With r2SCAN, we obtain for P₂Te₂O₉ [Cc] an electron density of states mass of 5.5 m_e, an effective density of conduction states at 300 K of 3.3e+20 per cm³, a distance to the next conduction band of 0.00 eV, a hole mass of 3.4 m_e, a hole density of states mass of 3.5 m_e and an effective density of valence states at 300 K of 1.6e+20 per cm³.
With r2SCAN+rVV10, we obtain for Ag₃PTe₄ [Pmn2₁] an electron density of states mass of 0.10 m_e, an effective density of conduction states at 300 K of 8.1e+17 per cm³, a distance to the next conduction band of 0.33 eV, a hole mass of 0.30 m_e, a hole density of states mass of 0.50 m_e and an effective density of valence states at 300 K of 8.8e+18 per cm³.
Calculations on C₅H₈O₃ [C2/c] with r2SCAN+rVV10 yield an electron density of states mass of 3.9 m_e, an effective density of conduction states at 300 K of 1.9e+20 per cm³, a distance to the next conduction band of 0.40 eV, a hole mass of 4.0 m_e, a hole density of states mass of 4.7 m_e and an effective density of valence states at 300 K of 2.6e+20 per cm³.
With r2SCAN, we obtain for Ca2MnH6 [Fm-3m] an electron density of states mass of 1.8 m_e, an effective density of conduction states at 300 K of 6.3e+19 per cm³, a distance to the next conduction band of its spin of 1.28 eV, a hole mass of 18 m_e, a hole density of states mass of 24 m_e and an effective density of valence states at 300 K of 2.9e+21 per cm³.
With r2SCAN+rVV10, we obtain for PuLiCsCl₆ [P3̄1c] an electron density of states mass of 14 m_e, an effective density of conduction states at 300 K of 1.3e+21 per cm³, a distance to the next conduction band of its spin of 0.00 eV, a distance to the conduction bottom of the other spin of 1.03 eV, a hole mass of 8.5 m_e and a hole density of states mass of 5.3 m_e.
Calculations on PmCeCs₂Se₄ [P2/m] with r2SCAN+rVV10 yield an electron density of states mass of 1.0 m_e, an effective density of conduction states at 300 K of 2.6e+19 per cm³, a distance to the next conduction band of its spin of 0.01 eV, a hole density of states mass of 25 m_e, an effective density of valence states at 300 K of 3.2e+21 per cm³ and a distance to the next valence band of its spin of 1.48 eV.
With r2SCAN+rVV10, we obtain for C₁₀H₈N₈Pt [C2/c] an electron density of states mass of 18 m_e, an effective density of conduction states at 300 K of 2e+21 per cm³, a distance to the next conduction band of 0.00 eV, a hole mass of 24 m_e, a hole density of states mass of 18 m_e and an effective density of valence states at 300 K of 1.9e+21 per cm³.
With r2SCAN, we obtain for LaBaON [Pmc2₁] an electron density of states mass of 0.43 m_e, an effective density of conduction states at 300 K of 7.1e+18 per cm³, a distance to the next conduction band of 0.92 eV, a hole mass of 1.5 m_e, a hole density of states mass of 2.1 m_e and an effective density of valence states at 300 K of 7.6e+19 per cm³.
With r2SCAN, we obtain for silver indium sulfide [R3̄m] an electron density of states mass of 1.0 m_e, an effective density of conduction states at 300 K of 2.6e+19 per cm³, a distance to the next conduction band of 3.04 eV, a hole mass of 0.51 m_e, a hole density of states mass of 5.4 m_e and an effective density of valence states at 300 K of 3.1e+20 per cm³.
With r2SCAN, we obtain for MoO3 [P4/nmm] an electron density of states mass of 1.2 m_e, an effective density of conduction states at 300 K of 3.4e+19 per cm³, a distance to the next conduction band of 1.53 eV, a hole mass of 1.5 m_e, a hole density of states mass of 4.6 m_e and an effective density of valence states at 300 K of 2.5e+20 per cm³.
Calculations on manganese carbonate [Pnma] with r2SCAN+U yield an electron density of states mass of 2.0 m_e, an effective density of conduction states at 300 K of 7.3e+19 per cm³, a distance to the next conduction band of its spin of 0.09 eV, a hole mass of 2.4 m_e, a hole density of states mass of 2.4 m_e and an effective density of valence states at 300 K of 9.3e+19 per cm³.
Calculations on Mg₃Ba₂H₁₀ [C2/m] with r2SCAN yield an electron density of states mass of 0.88 m_e, an effective density of conduction states at 300 K of 2.1e+19 per cm³, a distance to the next conduction band of 0.57 eV, a hole mass of 2.0 m_e, a hole density of states mass of 3.9 m_e and an effective density of valence states at 300 K of 1.9e+20 per cm³.
With r2SCAN, we obtain for hafnium pyrophosphate [P1̄] an electron density of states mass of 1.7 m_e, an effective density of conduction states at 300 K of 5.7e+19 per cm³, a distance to the next conduction band of 0.08 eV, a hole mass of 8.2 m_e, a hole density of states mass of 13 m_e and an effective density of valence states at 300 K of 1.1e+21 per cm³.
With r2SCAN, we obtain for AcHS [P6₃/mmc] an electron density of states mass of 0.42 m_e, an effective density of conduction states at 300 K of 6.8e+18 per cm³, a distance to the next conduction band of 0.79 eV, a hole mass of 1.6 m_e, a hole density of states mass of 4.1 m_e and an effective density of valence states at 300 K of 2.1e+20 per cm³.
Calculations on Cu8SiS6 [Pmn21] with r2SCAN yield an electron density of states mass of 0.29 m_e, an effective density of conduction states at 300 K of 3.9e+18 per cm³, a distance to the next conduction band of 0.83 eV, a hole mass of 2.0 m_e, a hole density of states mass of 2.1 m_e and an effective density of valence states at 300 K of 7.6e+19 per cm³.
With r2SCAN+U, we obtain for NiCs₂SF₆ [I4/mmm] an electron density of states mass of 6.6 m_e, an effective density of conduction states at 300 K of 4.3e+20 per cm³, a distance to the next conduction band of its spin of 0.11 eV, a hole mass of 31 m_e, a hole density of states mass of 29 m_e and an effective density of valence states at 300 K of 4e+21 per cm³.
Calculations on MnMg₂Rb₃Cl₉ [P3̄m1] with r2SCAN+U+rVV10 yield an electron density of states mass of 0.73 m_e, an effective density of conduction states at 300 K of 1.6e+19 per cm³, a distance to the next conduction band of its spin of 0.02 eV, a hole mass of 2.3 m_e, a hole density of states mass of 3.8 m_e and an effective density of valence states at 300 K of 1.9e+20 per cm³.
With r2SCAN+U, we obtain for BaCoCm₂O₅ [Immm] an electron density of states mass of 0.93 m_e, an effective density of conduction states at 300 K of 2.3e+19 per cm³, a distance to the next conduction band of its spin of 0.62 eV, a hole mass of 6.7 m_e, a hole density of states mass of 11 m_e and an effective density of valence states at 300 K of 8.8e+20 per cm³.
With r2SCAN, we obtain for YbSc₃B₄O₁₂ [P1̄] an electron density of states mass of 20 m_e, an effective density of conduction states at 300 K of 2.2e+21 per cm³, a distance to the next conduction band of its spin of 3.45 eV, a distance to the conduction bottom of the other spin of 3.52 eV, a hole mass of 3.8 m_e and a hole density of states mass of 2.1 m_e.
With r2SCAN+rVV10, we obtain for SnAgLa₃Se₇ [P6₃] an electron density of states mass of 1.5 m_e, an effective density of conduction states at 300 K of 4.4e+19 per cm³, a distance to the next conduction band of 0.34 eV, a hole mass of 0.91 m_e, a hole density of states mass of 1.2 m_e and an effective density of valence states at 300 K of 3.4e+19 per cm³.
Calculations on C₁₄H₁₃AgClN₅O₄ [P2₁/m] with r2SCAN+rVV10 yield an electron density of states mass of 4.6 m_e, an effective density of conduction states at 300 K of 2.5e+20 per cm³, a distance to the next conduction band of 0.00 eV, a hole mass of 3.1 m_e, a hole density of states mass of 7.2 m_e and an effective density of valence states at 300 K of 4.8e+20 per cm³.
Calculations on CeRb₂S₂Cl₂ [I4/mmm] with r2SCAN+rVV10 yield an electron density of states mass of 41 m_e, an effective density of conduction states at 300 K of 6.7e+21 per cm³, a distance to the next conduction band of 0.05 eV, a hole mass of 0.71 m_e, a hole density of states mass of 1.8 m_e and an effective density of valence states at 300 K of 6e+19 per cm³.
Calculations on ZrPdTe₂ [P3m1] with r2SCAN+rVV10 yield an electron density of states mass of 3.8 m_e, an effective density of conduction states at 300 K of 1.9e+20 per cm³, a distance to the next conduction band of 1.06 eV, a hole mass of 0.35 m_e, a hole density of states mass of 0.39 m_e and an effective density of valence states at 300 K of 6e+18 per cm³.
With r2SCAN+rVV10, we obtain for TiBa₄P₄ [P4̄3n] an electron density of states mass of 1.8 m_e, an effective density of conduction states at 300 K of 6.2e+19 per cm³, a distance to the next conduction band of 0.00 eV, a hole mass of 1.5 m_e, a hole density of states mass of 3.5 m_e and an effective density of valence states at 300 K of 1.6e+20 per cm³.
With r2SCAN+rVV10, we obtain for CsKCl6 [P2/m] an electron density of states mass of 5.6 m_e, an effective density of conduction states at 300 K of 3.3e+20 per cm³, a distance to the next conduction band of 0.20 eV, a hole mass of 7.3 m_e, a hole density of states mass of 6.7 m_e and an effective density of valence states at 300 K of 4.3e+20 per cm³.
With r2SCAN, we obtain for GaRh₂Ta₂Sb [I4̄2d] an electron density of states mass of 0.45 m_e, an effective density of conduction states at 300 K of 7.7e+18 per cm³, a distance to the next conduction band of 0.00 eV, a hole mass of 0.73 m_e, a hole density of states mass of 1.3 m_e and an effective density of valence states at 300 K of 3.9e+19 per cm³.
With r2SCAN, we obtain for Cu₂Cs₃O₄ [Cmcm] an electron density of states mass of 7.2 m_e, an effective density of conduction states at 300 K of 4.8e+20 per cm³, a distance to the next conduction band of its spin of 0.18 eV, a hole mass of 18 m_e, a hole density of states mass of 10 m_e and an effective density of valence states at 300 K of 8.3e+20 per cm³.
Calculations on PbTl₆Br₈ [R3̄] with r2SCAN+rVV10 yield an electron density of states mass of 2.7 m_e, an effective density of conduction states at 300 K of 1.1e+20 per cm³, a distance to the next conduction band of 0.00 eV, a hole mass of 1.5 m_e, a hole density of states mass of 4.9 m_e and an effective density of valence states at 300 K of 2.8e+20 per cm³.
With r2SCAN+rVV10, we obtain for Ga₃In₂As₃S₃ [Pmm2] an electron density of states mass of 0.13 m_e, an effective density of conduction states at 300 K of 1.2e+18 per cm³, a distance to the next conduction band of 0.83 eV, a hole mass of 1.1 m_e, a hole density of states mass of 2.1 m_e and an effective density of valence states at 300 K of 7.4e+19 per cm³.
Calculations on Sn₂CeCsBr₈ [P1̄] with r2SCAN+U yield an electron density of states mass of 12 m_e, an effective density of conduction states at 300 K of 1e+21 per cm³, a distance to the next conduction band of its spin of 0.00 eV, a distance to the conduction bottom of the other spin of 0.76 eV, a hole density of states mass of 18 m_e and an effective density of valence states at 300 K of 2e+21 per cm³.
Calculations on CsPaH2Br8 [P-1] with r2SCAN+rVV10 yield an electron density of states mass of 28 m_e, an effective density of conduction states at 300 K of 3.7e+21 per cm³, a distance to the next conduction band of 0.22 eV, a hole mass of 4.2 m_e, a hole density of states mass of 6.9 m_e and an effective density of valence states at 300 K of 4.5e+20 per cm³.
Calculations on TbCmV₂O₈ [I4̄m2] with r2SCAN yield an electron density of states mass of 0.70 m_e, an effective density of conduction states at 300 K of 1.5e+19 per cm³, a distance to the next conduction band of its spin of 0.60 eV, a distance to the conduction bottom of the other spin of 0.10 eV, a hole mass of 12 m_e and a hole density of states mass of 16 m_e.